Simulation summary

PET-MAD-S 1.6 (machine-learned potential) gives cubic K<sub>2</sub>WAgI<sub>6</sub> in Fm-3m, no. 225 a unit cell volume (Z = 4) of 1516 Å³.
mBEEF gives tetragonal U<sub>3</sub>Si a volume of the unit cell of 280.8 Å³, a number of atoms in the cell of 16 and a volume per atom of 17.55 Å³.